{"formula": "ordered BaAu2Ge0.5Si1.5", "sg": "P-4m2, no. 115", "xc": "r2SCAN", "per-atom electron population of the occupied Ge(4p) states": 3.0, "occupied Ge 4p band centre relative to EF [eV]": -3.25, "per-atom electron population of the occupied Si(3p) states": 3.2, "occupied Si 3p band centre relative to EF [eV]": -3.06}
{"formula": "Pb3RuO7", "sg": "Cmmm", "xc": "r2SCAN", "per-atom electron population of the occupied O(2p) states": 4.8, "occupied O 2p band centre relative to EF [eV]": -3.98}
{"formula": "InSr12Zn5", "sg": "Immm, no. 71", "xc": "r2SCAN", "per-atom electron population of the occupied Zn(3d) states": 10, "occupied Zn 3d band centre relative to EF [eV]": -7.21, "per-atom electron population of the occupied In(5s) states": 1.7, "occupied In 5s band centre relative to EF [eV]": -4.80, "per-atom electron population of the occupied In(5p) states": 3.8, "occupied In 5p band centre relative to EF [eV]": -0.77}
{"formula": "ordered Hf0.5Ti0.5Pd2", "sg": "C2/m, no. 12", "xc": "r2SCAN", "per-atom electron population of the occupied Hf(5d) states": 2.8, "occupied Hf 5d band centre relative to EF [eV]": -2.73, "per-atom electron population of the occupied Ti(3d) states": 2.7, "occupied Ti 3d band centre relative to EF [eV]": -2.11, "per-atom electron population of the occupied Pd(4d) states": 9.3, "occupied Pd 4d band centre relative to EF [eV]": -3.25}
{"formula": "InMg2NbRh4", "sg": "P4/mmm, no. 123", "xc": "r2SCAN", "per-atom electron population of the occupied Nb(4d) states": 4.0, "occupied Nb 4d band centre relative to EF [eV]": -3.56, "per-atom electron population of the occupied Rh(4d) states": 8.5, "occupied Rh 4d band centre relative to EF [eV]": -2.92, "per-atom electron population of the occupied In(5s) states": 1.2, "occupied In 5s band centre relative to EF [eV]": -6.91}
{"formula": "CrKO4Rb", "sg": "P21/m, no. 11", "xc": "r2SCAN", "per-atom electron population of the occupied O(2p) states": 4.8, "normalized first moment of the occupied O 2p projected density of states about the VBM [eV]": -1.63}
{"formula": "BaYTe2F", "sg": "P4/mmm", "xc": "r²SCAN+rVV10", "per-atom electron population of the occupied Ba(5p) states": 6.0, "normalized first moment of the occupied Ba 5p projected density of states about the VBM [eV]": -13.58, "per-atom electron population of the occupied Y(4d) states": 1.6, "normalized first moment of the occupied Y 4d projected density of states about the VBM [eV]": -3.75, "per-atom electron population of the occupied Te(5s) states": 1.8, "normalized first moment of the occupied Te 5s projected density of states about the VBM [eV]": -10.27}
{"formula": "C9H15N9OZn", "sg": "Cc, no. 9", "xc": "r²SCAN+rVV10", "per-atom electron population of the occupied Zn(3d) states": 9.9, "normalized first moment of the occupied Zn 3d projected density of states about the VBM [eV]": -4.66, "per-atom electron population of the occupied C(2p) states": 2.8, "normalized first moment of the occupied C 2p projected density of states about the VBM [eV]": -4.68, "per-atom electron population of the occupied O(2p) states": 4.7, "normalized first moment of the occupied O 2p projected density of states about the VBM [eV]": -2.71}
{"formula": "Co3Ge4Y2", "sg": "Cmce, no. 64", "xc": "r2SCAN", "per-atom electron population of the occupied Y(4d) states": 2.3, "occupied Y 4d band centre relative to EF [eV]": -2.91, "per-atom electron population of the occupied Co(3d) states": 7.9, "occupied Co 3d band centre relative to EF [eV]": -1.86, "per-atom electron population of the occupied Ge(4s) states": 1.4, "occupied Ge 4s band centre relative to EF [eV]": -8.97}
{"formula": "L21 GdInPd2", "xc": "r2SCAN", "per-atom electron population of the occupied Gd(5d) states": 2.1, "occupied Gd 5d band centre relative to EF [eV]": -2.77, "per-atom electron population of the occupied Gd(4f) states": 7.1, "occupied Gd 4f band centre relative to EF [eV]": -5.18, "per-atom electron population of the occupied Pd(4d) states": 9.3, "occupied Pd 4d band centre relative to EF [eV]": -3.12}
{"formula": "La4RhTe3", "sg": "P2/c, no. 13", "xc": "r²SCAN+rVV10", "per-atom electron population of the occupied La(5d) states": 2.1, "occupied La 5d band centre relative to EF [eV]": -2.59, "per-atom electron population of the occupied La(4f) states": 0.2, "occupied La 4f band centre relative to EF [eV]": -2.30, "per-atom electron population of the occupied Rh(4d) states": 8.3, "occupied Rh 4d band centre relative to EF [eV]": -2.55}
{"formula": "Au2In3Mg3Rh", "sg": "P-62m, no. 189", "xc": "r2SCAN", "per-atom electron population of the occupied Rh(4d) states": 8.6, "occupied Rh 4d band centre relative to EF [eV]": -2.39, "per-atom electron population of the occupied Au(5d) states": 9.7, "occupied Au 5d band centre relative to EF [eV]": -5.10, "per-atom electron population of the occupied In(5s) states": 1.4, "occupied In 5s band centre relative to EF [eV]": -5.96}